Computed values

Task: estimate the r2SCAN result for Sc2Si3 (space group Fdd2).
Answer: rise of the highest Raman-active line for 1% of linear compression 19.1 cm⁻¹